First-principles data

Compound & Symmetry & Case & Theory & Remark & Volume [Å³ per atom] \\
\hline
ReFe2Ni & P4/mmm & at 2.5 GPa & WC & doubtful: it relaxed to a cell whose proportions differ from the given one's by over 8% & 11.2 \\